First-principles data

Within r2SCAN, tetragonal Ca2InZn (space group P4/mmm) is found to have an energy above the convex hull of 30 meV per atom, a cohesive energy per atom of 2.42 eV atom⁻¹, a density of states at the Fermi level of 0.51 per eV per atom, an unrenormalised electronic heat capacity coefficient of 4.84 mJ/(mol K²) and a density ρ of 4.11 g/cm3. tetragonal Ge3Ir4Sr2Ta (space group P-4m2) was studied in r2SCAN, where its energy above the convex hull equals 80 meV per atom, its cohesive energy per atom equals 5.82 eV atom⁻¹, its density of states at the Fermi level equals 0.54 per eV per atom, its unrenormalised electronic heat capacity coefficient equals 12.8 mJ/(mol K²), its density ρ equals 11.59 g/cm3 and its energy of formation including the spin-orbit interaction equals -0.639 eV atom⁻¹. monoclinic Ce6Os2Pb (space group C2/m) was studied in r2SCAN, where its energy above the convex hull equals 20 meV per atom, its cohesive energy per atom equals 5.09 eV atom⁻¹, its density of states at the Fermi level equals 1.73 per eV per atom, its unrenormalised electronic heat capacity coefficient equals 36.63 mJ/(mol K²), its density ρ equals 10.16 g/cm3 and its energy of formation including the spin-orbit interaction equals -0.319 eV atom⁻¹. tetragonal Au3Ge4InLa2 (space group P-4m2) was studied in r2SCAN, where its energy above the convex hull equals 71 meV per atom, its cohesive energy per atom equals 4.19 eV atom⁻¹, its density of states at the Fermi level equals 0.30 per eV per atom, its unrenormalised electronic heat capacity coefficient equals 7.0 mJ/(mol K²), its density ρ equals 9.70 g/cm3 and its energy of formation including the spin-orbit interaction equals -0.600 eV atom⁻¹. monoclinic Ag2CuPd2 (space group C2/c) was studied in r2SCAN, where its energy above the convex hull equals 62 meV per atom, its cohesive energy per atom equals 3.60 eV atom⁻¹, its density of states at the Fermi level equals 0.31 per eV per atom, its unrenormalised electronic heat capacity coefficient equals 3.65 mJ/(mol K²) and its density ρ equals 10.74 g/cm3. SrIrAl11 (space group C2/m) was studied in r2SCAN, where its energy above the convex hull equals 65 meV per atom, its cohesive energy per atom equals 3.99 eV atom⁻¹, its density of states at the Fermi level equals 0.35 per eV per atom, its unrenormalised electronic heat capacity coefficient equals 10.9 mJ/(mol K²), its density ρ equals 4.26 g/cm3 and its energy of formation including the spin-orbit interaction equals -0.262 eV atom⁻¹. Within r2SCAN, orthorhombic CuHfPtRu (space group Pmmm) is found to have an energy above the convex hull of 75 meV per atom, a cohesive energy per atom of 6.16 eV atom⁻¹, a density of states at the Fermi level of 0.76 per eV per atom, an unrenormalised electronic heat capacity coefficient of 7.12 mJ/(mol K²), a density ρ of 14.93 g/cm3 and an energy of formation including the spin-orbit interaction of -0.599 eV atom⁻¹. Within r²SCAN+rVV10, LaAuSb2 (space group I4/mmm) is found to have an energy above the convex hull of 39 meV per atom, a cohesive energy per atom of 4.27 eV atom⁻¹, a density of states at the Fermi level of 0.23 per eV per atom, an unrenormalised electronic heat capacity coefficient of 2.20 mJ/(mol K²), a density ρ of 9.23 g/cm3 and an energy of formation including the spin-orbit interaction of -0.867 eV atom⁻¹. V2Ru3Ge (space group Cmmm) was studied in r2SCAN, where its energy above the convex hull equals 32 meV per atom, its cohesive energy per atom equals 5.71 eV atom⁻¹, its density of states at the Fermi level equals 0.47 per eV per atom, its unrenormalised electronic heat capacity coefficient equals 6.60 mJ/(mol K²) and its density ρ equals 9.85 g/cm3. tetragonal Cu2PSe4 (space group I-42m) was studied in r2SCAN, where its energy above the convex hull equals 0.0 meV per atom, its cohesive energy per atom equals 3.22 eV atom⁻¹, its density of states at the Fermi level equals 0.97 per eV per atom, its unrenormalised electronic heat capacity coefficient equals 16.03 mJ/(mol K²) and its density ρ equals 4.99 g/cm3. Within r2SCAN, tetragonal CuSi2Ti (space group P4/nmm) is found to have an energy above the convex hull of 0.0 meV per atom, a cohesive energy per atom of 4.91 eV atom⁻¹, a density of states at the Fermi level of 0.47 per eV per atom, an unrenormalised electronic heat capacity coefficient of 4.48 mJ/(mol K²) and a density ρ of 5.12 g/cm3. trigonal LaS3Y2 (space group P-3m1) was studied in r2SCAN, where its energy above the convex hull equals 0.0 meV per atom, its cohesive energy per atom equals 5.83 eV atom⁻¹, its density of states at the Fermi level equals 0.48 per eV per atom, its unrenormalised electronic heat capacity coefficient equals 6.78 mJ/(mol K²) and its density ρ equals 5.08 g/cm3. Within r2SCAN, tetragonal IrNb4Ti4 (space group I4/mmm) is found to have an energy above the convex hull of 41 meV per atom, a cohesive energy per atom of 5.96 eV atom⁻¹, a density of states at the Fermi level of 1.39 per eV per atom, an unrenormalised electronic heat capacity coefficient of 29.61 mJ/(mol K²), a density ρ of 8.27 g/cm3 and an energy of formation including the spin-orbit interaction of -0.232 eV atom⁻¹. Within r2SCAN, orthorhombic IrNi3 (space group Imm2) is found to have an energy above the convex hull of 48 meV per atom, a cohesive energy per atom of 5.23 eV atom⁻¹, a density of states at the Fermi level of 1.31 per eV per atom, an unrenormalised electronic heat capacity coefficient of 12.32 mJ/(mol K²), a density ρ of 13.13 g/cm3 and an energy of formation including the spin-orbit interaction of 0.028 eV atom⁻¹. monoclinic DyEr2In3Te6 (space group C2/m) was studied in r²SCAN+rVV10 (remark: 4f levels left out), where its energy above the convex hull equals 22 meV per atom, its density of states at the Fermi level equals 0.015 per eV per atom, its unrenormalised electronic heat capacity coefficient equals 0.4 mJ/(mol K²), its density ρ equals 6.78 g/cm3 and its energy of formation including the spin-orbit interaction equals -1.108 eV atom⁻¹. Within r2SCAN, tetragonal AsLaNiO (space group P4/nmm) is found to have an energy above the convex hull of 0.0 meV per atom, a cohesive energy per atom of 5.62 eV atom⁻¹, a density of states at the Fermi level of 0.38 per eV per atom, an unrenormalised electronic heat capacity coefficient of 3.56 mJ/(mol K²) and a density ρ of 6.87 g/cm3. orthorhombic Bi3C2Sc7 (space group Cmmm) was studied in r2SCAN, where its energy above the convex hull equals 47 meV per atom, its cohesive energy per atom equals 4.94 eV atom⁻¹, its density of states at the Fermi level equals 0.46 per eV per atom, its unrenormalised electronic heat capacity coefficient equals 13.0 mJ/(mol K²), its density ρ equals 6.57 g/cm3 and its energy of formation including the spin-orbit interaction equals -0.730 eV atom⁻¹. Within r²SCAN+rVV10, Cs2Ce2TiS6 (space group C2/m) is found to have an energy above the convex hull of 96 meV per atom, a cohesive energy per atom of 4.96 eV atom⁻¹, a density of states at the Fermi level of 0.76 per eV per atom, an unrenormalised electronic heat capacity coefficient of 19.7 mJ/(mol K²) and a density ρ of 3.90 g/cm3. Ag3RuI2Cl6 (space group C2/m) was studied in r²SCAN+rVV10, where its energy above the convex hull equals 11 meV per atom, its cohesive energy per atom equals 2.85 eV atom⁻¹, its density of states at the Fermi level equals 0.40 per eV per atom, its unrenormalised electronic heat capacity coefficient equals 11.3 mJ/(mol K²), its density ρ equals 4.93 g/cm3 and its energy of formation including the spin-orbit interaction equals -0.598 eV atom⁻¹. Within r2SCAN, G-phase Fe16Si7Ta6 is found to have an energy above the convex hull of 54 meV per atom, a cohesive energy per atom of 5.66 eV atom⁻¹, a density of states at the Fermi level of 0.55 per eV per atom, an unrenormalised electronic heat capacity coefficient of 38.0 mJ/(mol K²), a density ρ of 9.94 g/cm3 and an energy of formation including the spin-orbit interaction of -0.312 eV atom⁻¹. Within r2SCAN, tetragonal Al16Ir3Sc4 (space group P4/mmm) is found to have an energy above the convex hull of 53 meV per atom, a cohesive energy per atom of 4.79 eV atom⁻¹, a density of states at the Fermi level of 0.21 per eV per atom, an unrenormalised electronic heat capacity coefficient of 11.5 mJ/(mol K²), a density ρ of 4.99 g/cm3 and an energy of formation including the spin-orbit interaction of -0.656 eV atom⁻¹. Within r2SCAN, monoclinic AgFeSc4 (space group C2/c) is found to have an energy above the convex hull of 69 meV per atom, a cohesive energy per atom of 4.01 eV atom⁻¹, a density of states at the Fermi level of 0.83 per eV per atom, an unrenormalised electronic heat capacity coefficient of 11.70 mJ/(mol K²) and a density ρ of 4.54 g/cm3. tetragonal AsSnSr (space group P4/nmm) was studied in r²SCAN+rVV10, where its energy above the convex hull equals 0.0 meV per atom, its cohesive energy per atom equals 3.73 eV atom⁻¹, its density of states at the Fermi level equals 0.29 per eV per atom, its unrenormalised electronic heat capacity coefficient equals 2.04 mJ/(mol K²), its density ρ equals 5.23 g/cm3 and its energy of formation including the spin-orbit interaction equals -0.906 eV atom⁻¹. Within r2SCAN, BaPtAuIn (space group R3m) is found to have an energy above the convex hull of 76 meV per atom, a cohesive energy per atom of 4.11 eV atom⁻¹, a density of states at the Fermi level of 0.48 per eV per atom, an unrenormalised electronic heat capacity coefficient of 4.48 mJ/(mol K²), a density ρ of 10.01 g/cm3 and an energy of formation including the spin-orbit interaction of -0.704 eV atom⁻¹. rhombohedral BiCoS2 (space group R-3m) was studied in r2SCAN, where its energy above the convex hull equals 39 meV per atom, its cohesive energy per atom equals 3.63 eV atom⁻¹, its density of states at the Fermi level equals 0.14 per eV per atom, its unrenormalised electronic heat capacity coefficient equals 1.28 mJ/(mol K²), its density ρ equals 6.95 g/cm3 and its energy of formation including the spin-orbit interaction equals -0.378 eV atom⁻¹. orthorhombic Mg3Pt2Si2 (space group Pbcm) was studied in r2SCAN, where its energy above the convex hull equals 0.0 meV per atom, its cohesive energy per atom equals 4.41 eV atom⁻¹, its density of states at the Fermi level equals 0.25 per eV per atom, its unrenormalised electronic heat capacity coefficient equals 4.06 mJ/(mol K²), its density ρ equals 7.07 g/cm3 and its energy of formation including the spin-orbit interaction equals -0.707 eV atom⁻¹. MoFeNi14 (space group P4/mmm) was studied in r2SCAN, where its energy above the convex hull equals 43 meV per atom, its cohesive energy per atom equals 4.72 eV atom⁻¹, its density of states at the Fermi level equals 1.11 per eV per atom, its unrenormalised electronic heat capacity coefficient equals 41.8 mJ/(mol K²) and its density ρ equals 9.28 g/cm3. Within r2SCAN, NbVW6 (space group Cmmm) is found to have an energy above the convex hull of 21 meV per atom, a cohesive energy per atom of 7.42 eV atom⁻¹, a density of states at the Fermi level of 0.38 per eV per atom, an unrenormalised electronic heat capacity coefficient of 7.20 mJ/(mol K²), a density ρ of 16.4 g/cm3 and an energy of formation including the spin-orbit interaction of -0.045 eV atom⁻¹. Within r2SCAN, hexagonal CrSc6Te2 (space group P-62m) is found to have an energy above the convex hull of 7 meV per atom, a cohesive energy per atom of 4.19 eV atom⁻¹, a density of states at the Fermi level of 0.64 per eV per atom, an unrenormalised electronic heat capacity coefficient of 13.59 mJ/(mol K²), a density ρ of 4.70 g/cm3 and an energy of formation including the spin-orbit interaction of -0.608 eV atom⁻¹. Within r2SCAN, orthorhombic Ni3Sc3Zn8 (space group Immm) is found to have an energy above the convex hull of 52 meV per atom, a cohesive energy per atom of 3.03 eV atom⁻¹, a density of states at the Fermi level of 0.53 per eV per atom, an unrenormalised electronic heat capacity coefficient of 17.5 mJ/(mol K²) and a density ρ of 6.55 g/cm3. monoclinic AlNi2 (space group C2/m) was studied in r2SCAN, where its energy above the convex hull equals 15 meV per atom, its cohesive energy per atom equals 4.80 eV atom⁻¹, its density of states at the Fermi level equals 0.44 per eV per atom, its unrenormalised electronic heat capacity coefficient equals 3.12 mJ/(mol K²) and its density ρ equals 7.11 g/cm3. tetragonal B2Cr2Mn (space group P4/mbm) was studied in r2SCAN, where its energy above the convex hull equals 10 meV per atom, its cohesive energy per atom equals 4.86 eV atom⁻¹, its density of states at the Fermi level equals 0.31 per eV per atom, its unrenormalised electronic heat capacity coefficient equals 3.70 mJ/(mol K²) and its density ρ equals 6.68 g/cm3.